orthorhombic FeNi [Imma] | DFT-LDA (remark: another spin order may be lower) | total spin moment per formula unit 2.95 μB